DFT results

formula  symmetry  theory  remark  onset of direct absorption at 1 per μm [eV]  calculated onset above band gap [eV]  onset of direct absorption at 10 per μm [eV]  direct absorption at 589 nm [per μm]  efficiency of an ideal solar cell 0.5 μm thick by direct absorption [%]
YbCmV2O8  I-4m2  r2SCAN shifted to the HSE06 gap  -  3.98  0.00  4.00  0.00  0.0
C₈H₇F₃O  P2₁2₁2₁  r2SCAN+rVV10 shifted to the HSE06 gap  -  5.51  0.35  5.51  0.00  0.0
C₁₂H₂₀N₂O₂  P1̄  r2SCAN+rVV10 shifted to the HSE06 gap  -  3.02  0.03  3.21  0.00  4.3
GaSnF4  C2/m  r2SCAN shifted to the HSE06 gap  -  4.68  0.20  4.86  0.00  0.0
AgAlP₂O₇  P2₁/c  r2SCAN shifted to the HSE06 gap  -  6.03  0.71  8.04  0.00  0.0
RaReH9  P63/mmc  r2SCAN shifted to the HSE06 gap  -  5.72  0.41  6.12  0.00  0.0
LaIClF  R3m  r2SCAN+rVV10 shifted to the HSE06 gap  -  4.16  0.04  4.71  0.00  0.0
Sr₂LaUO₆  P2₁/c  r2SCAN+U shifted to the HSE06 gap  -  5.55  1.65  5.76  0.00  0.0
palladous sulfate  C2/c  r2SCAN shifted to the HSE06 gap  -  3.33  0.17  3.60  0.00  2.1
SmZrF7  P21  r2SCAN shifted to the HSE06 gap  4f levels left out  8.67  0.22  8.78  0.00  0.0
Tl2Pd3(P2O7)2  Imma  r2SCAN shifted to the HSE06 gap  -  3.67  0.28  4.10  0.00  0.9
Fe2Cr3O12  P-1  r2SCAN+U shifted to the HSE06 gap  -  3.19  0.06  3.35  0.00  2.9
Lu₂SeS₂  Immm  r2SCAN+rVV10 shifted to the HSE06 gap  -  3.24  0.65  3.61  0.00  2.0
C₁₃H₁₉NO₂  Cc  r2SCAN+rVV10 shifted to the HSE06 gap  -  4.86  0.00  4.94  0.00  0.0
CH₃O₇PrS  P4₃  r2SCAN+rVV10 shifted to the HSE06 gap  4f levels left out  6.66  0.22  7.47  0.00  0.0
RbNa2ScCl6  C2  r2SCAN+rVV10 shifted to the HSE06 gap  -  5.90  0.06  5.96  0.00  0.0
RbAg₂BrCl₂  P2₁/m  r2SCAN+rVV10 shifted to the HSE06 gap  -  3.24  0.05  4.14  0.00  2.5
Na14Zn2S9  P-3  r2SCAN shifted to the HSE06 gap  -  3.43  0.01  4.18  0.00  1.5
NaCdPSe₄  I4̄  r2SCAN+rVV10 shifted to the HSE06 gap  -  3.28  0.31  3.69  0.00  2.2
Tl2SrMgCl6  R-3  r2SCAN+rVV10 shifted to the HSE06 gap  -  5.28  0.02  5.39  0.00  0.0
GaAlVF₆  P312  r2SCAN+U shifted to the HSE06 gap  -  4.06  0.42  6.33  0.00  0.1
EuYF₅  C2/c  r2SCAN shifted to the HSE06 gap  -  3.87  0.22  4.27  0.00  0.2
Cs4SnBr6  R-3c  r2SCAN+rVV10 shifted to the HSE06 gap  -  4.14  0.06  4.25  0.00  0.0
CsKGeSeS₂  C2/m  r2SCAN+rVV10 shifted to the HSE06 gap  -  3.37  0.43  4.07  0.00  1.6
KCaFeCl₅  C2/c  r2SCAN+U+rVV10 shifted to the HSE06 gap  -  4.10  0.36  6.03  0.00  0.0
C10H14N2O8P2Zn2  P21/c  r2SCAN+rVV10 shifted to the HSE06 gap  -  4.21  0.01  4.60  0.00  0.0
Rb₂SrCaBr₆  P2₁/c  r2SCAN+rVV10 shifted to the HSE06 gap  -  5.92  0.03  6.55  0.00  0.0
Cs₃NbOS₃  R3m  r2SCAN+rVV10 shifted to the HSE06 gap  -  3.74  0.00  3.98  0.00  0.4
CoHfF6  R-3  r2SCAN+U shifted to the HSE06 gap  -  6.40  1.19  7.16  0.00  0.0
Cs₂KPaF₈  I4̄m2  r2SCAN shifted to the HSE06 gap  -  6.74  0.01  6.93  0.00  0.0
AlHI  P-1  r2SCAN+rVV10 shifted to the HSE06 gap  -  3.30  0.39  3.71  0.00  1.9
lutetium triiodide  R3̄  r2SCAN+rVV10 shifted to the HSE06 gap  -  4.21  0.32  4.39  0.00  0.0